DFT results

compound, symmetry, system, experiment, functional, result
Rh2As, "Pnma, no. 62", -, -, r2SCAN, energy above hull 109 meV/atom; cohesive energy 5.00 eV/atom; states at Fermi level 0.67 per eV per atom; unenhanced Sommerfeld coefficient 4.74 mJ/(mol K²); density 10.83 g/cm³
ordered CaAg2In0.5Ga1.5, "P-4m2, no. 115", -, -, r2SCAN, energy above hull 74 meV/atom; cohesive energy 2.94 eV/atom; states at Fermi level 0.45 per eV per atom; unenhanced Sommerfeld coefficient 5.30 mJ/(mol K²); density 6.50 g/cm³
CrB2, "R-3m, no. 166", -, CrB2 (P6/mmm): heat capacity = 52.5 J/(mol K), "PBEsol, harmonic, at constant volume", harmonic heat capacity at 298 K by PBEsol 44.1 J/(mol K)
TiTa3SSe7, "Pm, no. 6", -, -, PBEsol+DMFT, electronic heat capacity coefficient γ 26.48 mJ/(mol K²)
Cu3PSe2S2, "Pmn21, no. 31", -, -, r2SCAN, isochoric heat capacity (50 K) 57.6 J/(mol K); isochoric heat capacity (100 K) 115.2 J/(mol K); isochoric heat capacity (200 K) 165.6 J/(mol K); isochoric heat capacity (298 K) 182.4 J/(mol K); isochoric heat capacity (600 K) 195.2 J/(mol K); isochoric heat capacity (1000 K) 197.6 J/(mol K)
Sc2RuIr, "P4/mmm, no. 123", -, -, r2SCAN, energy above hull 12 meV/atom; cohesive energy 6.25 eV/atom; states at Fermi level 0.44 per eV per atom; unenhanced Sommerfeld coefficient 4.16 mJ/(mol K²); density 9.71 g/cm³; formation energy with spin-orbit coupling -0.873 eV/atom
Sr3AgPtO6, "R-3c, no. 167", -, -, r2SCAN, energy above hull 0.0 meV/atom; cohesive energy 4.80 eV/atom; states at Fermi level 0.34 per eV per atom; unenhanced Sommerfeld coefficient 8.9 mJ/(mol K²); density 7.01 g/cm³; formation energy with spin-orbit coupling -1.996 eV/atom
Ni9In2Sb, "P4/mmm, no. 123", -, -, r2SCAN, energy above hull 50 meV/atom; cohesive energy 4.17 eV/atom; states at Fermi level 0.57 per eV per atom; unenhanced Sommerfeld coefficient 16.1 mJ/(mol K²); density 9.67 g/cm³; formation energy with spin-orbit coupling -0.073 eV/atom
V2PdPt9, "P4/mmm, no. 123", -, -, r2SCAN, energy above hull 0.0 meV/atom; cohesive energy 5.78 eV/atom; states at Fermi level 0.94 per eV per atom; unenhanced Sommerfeld coefficient 26.5 mJ/(mol K²); density 18.27 g/cm³; formation energy with spin-orbit coupling -0.382 eV/atom
TiTa4, "R-3m, no. 166", -1.2% equibiaxial strain in (0001), -, PBEsol+DMFT, electronic heat capacity coefficient γ 19.730 mJ/(mol K²)
BaPt2Ga4, "Immm, no. 71", -, -, r2SCAN, energy above hull 15 meV/atom; cohesive energy 4.28 eV/atom; states at Fermi level 0.33 per eV per atom; unenhanced Sommerfeld coefficient 5.53 mJ/(mol K²); density 9.94 g/cm³; formation energy with spin-orbit coupling -0.728 eV/atom
TaNb2Mo3, "P4/mmm, no. 123", -, -, r2SCAN, energy above hull 2 meV/atom; cohesive energy 6.44 eV/atom; states at Fermi level 0.57 per eV per atom; unenhanced Sommerfeld coefficient 8.04 mJ/(mol K²); density 10.87 g/cm³; formation energy with spin-orbit coupling -0.155 eV/atom